When calcite-type gallium orthoborate (GaBO3) (R$\bar{3}$c, No. 167) is calculated with PBEsol, quasi-harmonic to first order, at constant pressure, the isobaric heat capacity C$_p$ at room temperature (PBEsol) is 78.0 J/(mol K). We ran PBEsol, quasi-harmonic to first order, at constant pressure, with the electrons' part, if any on LiCu$_3$Zn$_2$ (P$\bar{3}$m1, No. 164) and found that its isobaric heat capacity C$_p$ at room temperature (PBEsol) is 144.0 J/(mol K). We ran PBEsol, quasi-harmonic to first order, at constant pressure on Li$_4$Ni$_3$Zn$_3$ (R3m, No. 160) and found that its isobaric heat capacity C$_p$ at room temperature (PBEsol) is 228 J/(mol K). When Ca$_3$Mg (Pm$\bar{3}$m, No. 221) is calculated with PBEsol, quasi-harmonic to first order, at constant pressure, the isobaric heat capacity C$_p$ at room temperature (PBEsol) is 102.8 J/(mol K). We ran PBEsol, quasi-harmonic to first order, at constant pressure on NbBeB (I41md) and found that its isobaric heat capacity C$_p$ at room temperature (PBEsol) is 48.6 J/(mol K). We ran PBEsol, quasi-harmonic to first order, at constant pressure, with the electrons' part, if any on YNiC (P42/mmc) and found that its isobaric heat capacity C$_p$ at room temperature (PBEsol) is 61.2 J/(mol K). When lutetium tetraboride (LuB4) (P4/mbm, No. 127) is calculated with PBEsol, quasi-harmonic to first order, at constant pressure, with the electrons' part, if any, the isobaric heat capacity C$_p$ at room temperature (PBEsol) is 73.5 J/(mol K). We ran PBEsol, quasi-harmonic to first order, at constant pressure, with the electrons' part, if any on TbZn (Pm$\bar{3}$m, No. 221) and found that its isobaric heat capacity C$_p$ at room temperature (PBEsol) is 51.2 J/(mol K). When NaCl-type ThGe is calculated with PBEsol, quasi-harmonic to first order, at constant pressure, the isobaric heat capacity C$_p$ at room temperature (PBEsol) is 49.2 J/(mol K). We ran PBEsol, quasi-harmonic to first order, at constant pressure on CsTlHfO3 (Cmcm) and found that its isobaric heat capacity C$_p$ at room temperature (PBEsol) is 131.4 J/(mol K). When Cs$_4$SrCl$_6$ (R$\bar{3}$c, No. 167) is calculated with PBEsol, quasi-harmonic to first order, at constant pressure, the isobaric heat capacity C$_p$ at room temperature (PBEsol) is 289 J/(mol K). When AgZnAl (Pnma, No. 62) is calculated with PBEsol, quasi-harmonic to first order, at constant pressure, with the electrons' part, if any, the isobaric heat capacity C$_p$ at room temperature (PBEsol) is 75.0 J/(mol K). We ran PBEsol, quasi-harmonic to first order, at constant pressure, with the electrons' part, if any on Na$_3$TbCd$_2$Pb$_2$ (Fmm2, No. 42) and found that its isobaric heat capacity C$_p$ at room temperature (PBEsol) is 204.0 J/(mol K). When BaSi$_8$ (P$\bar{3}$m1, No. 164) is calculated with PBEsol, quasi-harmonic to first order, at constant pressure, with the electrons' part, if any, the isobaric heat capacity C$_p$ at room temperature (PBEsol) is 190.8 J/(mol K). We ran PBEsol, quasi-harmonic to first order, at constant pressure on Cu3Au-type NaPb$_3$ and found that its isobaric heat capacity C$_p$ at room temperature (PBEsol) is 103.6 J/(mol K). When LaRuGeSi$_2$ (I4mm, No. 107) is calculated with PBEsol, quasi-harmonic to first order, at constant pressure, with the electrons' part, if any, the isobaric heat capacity C$_p$ at room temperature (PBEsol) is 117.0 J/(mol K). When KBa$_2$BiO (P4/mmm, No. 123) is calculated with PBEsol, quasi-harmonic to first order, at constant pressure, the isobaric heat capacity C$_p$ at room temperature (PBEsol) is 126.5 J/(mol K). When LiCuAl (P-62m) is calculated with PBEsol, quasi-harmonic to first order, at constant pressure, the isobaric heat capacity C$_p$ at room temperature (PBEsol) is 68.1 J/(mol K). When Cu$_2$B$_2$SeS$_3$ (C2, No. 5) is calculated with PBEsol, quasi-harmonic to first order, at constant pressure, the isobaric heat capacity C$_p$ at room temperature (PBEsol) is 160.8 J/(mol K). When LaRu$_6$Pd$_2$Ga$_8$ (I4/mmm, No. 139) is calculated with PBEsol, quasi-harmonic to first order, at constant pressure, with the electrons' part, if any, the isobaric heat capacity C$_p$ at room temperature (PBEsol) is 418 J/(mol K). When LaB$_2$C$_4$ (C2/c, No. 15) is calculated with PBEsol, quasi-harmonic to first order, at constant pressure, with the electrons' part, if any, the isobaric heat capacity C$_p$ at room temperature (PBEsol) is 86.1 J/(mol K). We ran PBEsol, quasi-harmonic to first order, at constant pressure on HfTi4Ta (P6/mmm) and found that its isobaric heat capacity C$_p$ at room temperature (PBEsol) is 147.6 J/(mol K). We ran PBEsol, quasi-harmonic to first order, at constant pressure, with the electrons' part, if any on ThAu$_2$Al$_2$ (I4/mmm, No. 139) and found that its isobaric heat capacity C$_p$ at room temperature (PBEsol) is 120.5 J/(mol K). We ran PBEsol, quasi-harmonic to first order, at constant pressure, with the electrons' part, if any on Ir$_3$Zn$_2$Ge (P$\bar{3}$m1, No. 164) and found that its isobaric heat capacity C$_p$ at room temperature (PBEsol) is 145.8 J/(mol K). When Ac$_4$PdTl$_{12}$ (Im$\bar{3}$m, No. 229) is calculated with PBEsol, quasi-harmonic to first order, at constant pressure, with the electrons' part, if any, the isobaric heat capacity C$_p$ at room temperature (PBEsol) is 442 J/(mol K). When La$_4$PdTl$_{12}$ (Im$\bar{3}$m, No. 229) is calculated with PBEsol, quasi-harmonic to first order, at constant pressure, with the electrons' part, if any, the isobaric heat capacity C$_p$ at room temperature (PBEsol) is 440 J/(mol K). We ran PBEsol, quasi-harmonic to first order, at constant pressure, with the electrons' part, if any on La$_3$Sc (Pm$\bar{3}$m, No. 221) and found that its isobaric heat capacity C$_p$ at room temperature (PBEsol) is 102.8 J/(mol K). When Ca$_4$Sb$_3$ (I$\bar{4}$3d, No. 220) is calculated with PBEsol, quasi-harmonic to first order, at constant pressure, with the electrons' part, if any, the isobaric heat capacity C$_p$ at room temperature (PBEsol) is 176.4 J/(mol K). When HfZr (Pnma, No. 62) is calculated with PBEsol, quasi-harmonic to first order, at constant pressure, the isobaric heat capacity C$_p$ at room temperature (PBEsol) is 50.2 J/(mol K). When rock-salt scandium monophosphide (ScP) (Fm$\bar{3}$m, No. 225) is calculated with PBEsol, quasi-harmonic to first order, at constant pressure, the isobaric heat capacity C$_p$ at room temperature (PBEsol) is 44.8 J/(mol K). We ran PBEsol, quasi-harmonic to first order, at constant pressure, with the electrons' part, if any on TbPdP (P63/mmc) and found that its isobaric heat capacity C$_p$ at room temperature (PBEsol) is 72.0 J/(mol K). When YbPd (Pm$\bar{3}$m, No. 221) is calculated with PBEsol, quasi-harmonic to first order, at constant pressure, with the electrons' part, if any, the isobaric heat capacity C$_p$ at room temperature (PBEsol) is 53.0 J/(mol K).